Calculated properties

BLYP gives Ca2CuO3 (space group Immm) a unit cell volume (Z = 2) of 158.3 Å³.
r²SCAN+U+rVV10 predicts that orthorhombic CsVO(OH)2 (space group Cmcm) has a unit cell volume of 347.8 Å³ and a number of formula units Z of 4.
HSE gives cubic MgLuCu2 (space group Fm-3m) a unit cell volume (Z = 4) of 287.0 Å³.
r²SCAN gives monoclinic B2AsN (space group Cm) a unit cell volume (24 atoms) of 226.5 Å³.